DFT results

Q: What does SCAN give for antifluorite Mg2Ge?
A: The volume of the unit cell is 255.1 Å³ and the number of atoms in the cell is 12.

Q: What does DFT (PBEsol) give for O5 Rb1 V2 (Pmmn)?
A: The volume of the unit cell is 246.2 Å³, the number of formula units Z is 2 and the volume per atom is 15.39 Å³.

Task: estimate the SevenNet-l3i5 (machine-learned potential) result for Zr2Ir2Al3Ga (Cm).
Answer: volume of the unit cell (16 atoms) 273.1 Å³

Task: estimate the PET-OMat-S (machine-learned potential) result for Fe1 Pd1 (R-3m).
Answer: volume of the unit cell (hexagonal axes, 6 atoms) 83.29 Å³